Computed values

Compound  Space group  Theory  Result
La3S4  I-43d  r²SCAN+rVV10  unit cell volume 662.8 Å³; number of formula units Z 4; volume per atom 23.67 Å³
RuCrV6  P4/mmm  DFT (PBEsol)  unit cell volume 101.1 Å³; number of formula units Z 1
In3NPAs  P3m1  DFT (LDA)  unit cell volume 135.1 Å³; number of atoms in the cell 6
zinc-blende SiGe  -  DFT (PBEsol)  unit cell volume (8 atoms) 170.0 Å³
Al4ZrO8  C2/m  hybrid DFT (HSE06)  unit cell volume (Z = 2) 279.2 Å³
PdDy2Tb  Pnma  DFT (r2SCAN)  unit cell volume (Z = 4) 440.3 Å³
Cu4HfMg  F-43m  DFT (r2SCAN)  unit cell volume (24 atoms) 338.9 Å³
TaSi4C5  P3m1  GFN1-xTB (tight binding)  unit cell volume (Z = 1) 117.9 Å³